DFT results

With r2SCAN meta-GGA, we obtain for LaIrAs (I41md) an energy below which phonons contribute half of the electrical resistivity at 77 K of 8.9 meV. Calculations on BiPdSe (P213) with r2SCAN meta-GGA yield an energy below which phonons contribute half of the electrical resistivity at 77 K of 10 meV. Calculations on C15 Cr2Ta with PBEsol+SOC yield an energy below which phonons contribute half of the electrical resistivity at 77 K of 18 meV. Calculations on CaIr2Ge2 (I4/mmm) with r2SCAN meta-GGA yield an energy below which phonons contribute half of the electrical resistivity at 77 K of 12 meV. Calculations on Ge4Ni6Y (#187) with r2SCAN meta-GGA yield an energy below which phonons contribute half of the electrical resistivity at 77 K of 15 meV. Calculations on Ba3Nb4O12 (#229) with r2SCAN meta-GGA yield an energy below which phonons contribute half of the electrical resistivity at 77 K of 23 meV. With r2SCAN meta-GGA, we obtain for iridium (#194) an energy below which phonons contribute half of the electrical resistivity at 77 K of 17 meV. Calculations on In3Rh (#136) with r2SCAN meta-GGA yield an energy below which phonons contribute half of the electrical resistivity at 77 K of 6.0 meV.